Q: What does r2SCAN+rVV10 give for tetragonal AgHg<sub>2</sub>InS<sub>4</sub> in I-42m, No. 121?
A: The electron effective mass m* is 0.06 m0.

Q: What does N12 give for monoclinic Al<sub>2</sub>Ga<sub>2</sub>SiO<sub>8</sub> in C2/m, No. 12?
A: The electron effective mass m* is 0.42 m0.

Q: What does PBEsol give for anti-La2O3-type magnesium nitride?
A: The electron effective mass m* is 0.17 m0.

Q: What does r2SCAN give for FeSbTe in P21/c (remark: doubtful)?
A: The electron effective mass m* is 2.76 m0.

Q: What does r2SCAN+rVV10 give for triclinic NiS<sub>6</sub>Br<sub>2</sub> in P-1, No. 2?
A: The electron effective mass m* is 1.50 m0.

Task: estimate the r2SCAN-L result for rhombohedral Pb<sub>4</sub>SnSTe<sub>4</sub> in R-3m, No. 166 (remark: doubtful).
Answer: electron effective mass m* 0.16 m0

Task: estimate the r2SCAN result for tetragonal HfTiZrNi<sub>4</sub>Sb<sub>4</sub> in I-4, No. 82 (remark: doubtful: two programs disagree under PBEsol).
Answer: electron effective mass m* 0.90 m0